Calculated properties

LiPdGaO4 (Imma) | r2SCAN | electron density of states mass 0.98 m_e | effective density of conduction states at 300 K 2.4e+19 per cm³ | distance to the next conduction band 0.00 eV | hole mass 1.5 m_e | hole density of states mass 2.2 m_e | effective density of valence states at 300 K 8.2e+19 per cm³
FeRu6Ga5 (Cmmm) | r2SCAN (remark: metallic, and in good metals electrons carry most of the heat) | bulk over shear modulus 2.09 | longitudinal sound speed 5.97 km/s | transverse sound speed 3.22 km/s | mean sound speed 3.60 km/s | Debye temperature 451 K | minimum lattice thermal conductivity 1.2 W/(m K)
SnGe (P-4m2), Mn substituting for Sn (site 1 of 2), 1 in 16 | MACE-MPA-0 (machine-learned potential) | substitution energy 1.11 eV
ScAl2 (P6_3/mmc) | r2SCAN | mean Bader charge (Sc) 1.36 e | mean Bader charge (Al) -0.68 e
Hf2NbC2 (C2/c) | r2SCAN | permittivity at 633 nm (ε1) 3.4 | permittivity at 633 nm (ε2) 14
Nb2V3Si (R-3m) | r2SCAN | quadrupole coupling size (V) 2.06 MHz | highest NQR line (V) 0.413 MHz | field gradient Vzz (Si) -3.10 ×10²¹ V/m² | field gradient's asymmetry (Si) 0.00
LaTe (100) [Fm-3m]/AlInAs2 (100) [P-4m2] [zincblende (110)] junction | r²SCAN+rVV10 | shortest distance across 2.89 Å | interface dipole -1.73 eV
Hg3BeTe4 (I-42m), temperature: 600, bands: hse06, carriers: holes, doping: 19 | strained cells' stresses (r²SCAN+rVV10) | longitudinal modulus, as AMSET was given it 71 GPa
BaMg3(CO3)4 (R32), substitutional Cl on the O site (Cl(O)), site 9e at 0.87 0 0.5, in the growth that favours it most | r²SCAN with HSE06 band edges | formation energy with Fermi level in mid gap 3.23 eV
Ti2MoNi (P4/mmm) | SCAN+rVV10 | density of states within about 0.2 eV of the Fermi level 0.890 states/eV per atom
U2Ti (P6/mmm) | r2SCAN | shear modulus 138 GPa | Young's modulus 311 GPa
Ba3YInS6 (R-3c) | r²SCAN with spin–orbit coupling | r2SCAN gap with the coupling 2.94 eV
Nd6NpO12 (R-3) | an independent-particle absorption spectrum (r²SCAN, shifted to HSE06's gap) (remark: 0.38 eV above the gap) | photon energy at which absorption reaches 1 per μm 4.07 eV
Ag2In2Te3S (C2) | GW (G0W0@r²SCAN) | calculated band gap 0.95 eV
Ba2NdNbO6 (Fm-3m), p-type conduction | HSE06 | Seebeck coefficient at 300 K (doping 1e+18 per cm³) 753 μV/K | Seebeck coefficient at 300 K (doping 1e+19 per cm³) 555 μV/K | Seebeck coefficient at 300 K (doping 1e+20 per cm³) 358 μV/K | Seebeck coefficient at 300 K (doping 1e+21 per cm³) 170 μV/K
ScZnAlO4 (R3m) | rVV10 (remark: doubtful: it includes the strain energy of another functional's geometry) | formation energy -2.94 eV per atom
Mg2SiGeP4 (I-4) | PBEsol (remark: doubtful) | static dielectric constant 11.8
YAg3Se3 (R-3) | HSE06 with spin–orbit coupling | undoped Seebeck coefficient (a, 900 K) -551 μV/K | undoped Seebeck coefficient (c, 900 K) -516 μV/K
La2NiMnO6 (P21/c) | r²SCAN+U | quadrupole coupling size (Ni) 0.242 MHz | highest NQR line (Ni) 0.136 MHz | field gradient Vzz (Mn) -0.185 ×10²¹ V/m² | field gradient's asymmetry (Mn) 0.57 | quadrupole coupling size (Mn) 1.48 MHz | highest NQR line (Mn) 0.420 MHz
Ni21In2P6 (Fm-3m) | r2SCAN | volume 11.5 Å³ per atom
TiAl (110) [P4/mmm]/AlInAs2 (100) [P-4m2] [zincblende (110)] junction | r²SCAN+rVV10 (remark: this method failed a lab check: work of separation) | work of separation 1.66 J/m²
Ba2ZnHfSe5 (Cmc2_1) | r²SCAN+rVV10 | volume 27.6 Å³ per atom
Ca3C3Se (P-6m2) | r2SCAN | highest polar longitudinal frequency 1778 cm-1
Pt5PbP (P4/mmm), -1.2% biaxial strain in the (110) plane | HSEsol+SOC | calculated band gap 0.00 eV
NaLiSnAs2 (C2/m) | r²SCAN+rVV10 | band centre from the valence band top (filled shells, As 4p) -2.04 eV
In2AlAs3 (I-4m2) | r²SCAN+rVV10 | nearest neighbours (Al–As) 2.48 Å | nearest neighbours (In–As) 2.61 Å
MnAl2AsO8 (Cmmm) | r²SCAN+U | elastic constant (C11) 582 GPa | elastic constant (C12) 36.3 GPa | elastic constant (C13) 119 GPa | elastic constant (C22) 393 GPa | elastic constant (C23) 144 GPa | elastic constant (C33) 537 GPa
Mg15ZnO16 (P4/mmm), at 600 K | r2SCAN | cubic forces at classical thermal displacements percent of harmonic 17 | four phonon percent of heat carrying phonons scattering 14
Y2ScPt6Pd3 (C2/m) | r2SCAN | shortest distance from Y to its first shell of neighbours 2.855 Å | longest distance from Y to its first shell of neighbours 2.909 Å
beta-ZnP2 (P21/c) | LAK | net magnetic moment 0.00 μB per atom
Ta6FeGa2 (P-62m) | r2SCAN | field gradient Vzz (Fe) 6.64 ×10²¹ V/m² | field gradient's asymmetry (Fe) 0.00 | field gradient Vzz (Ga) 5.84 ×10²¹ V/m² | field gradient's asymmetry (Ga) 0.00 | quadrupole coupling size (Ga) 24.1 MHz | highest NQR line (Ga) 12.1 MHz
InGaMgO4 (R3m), -1.6% biaxial strain in the (0001) plane | PBEsol0 | calculated smallest direct gap 4.591 eV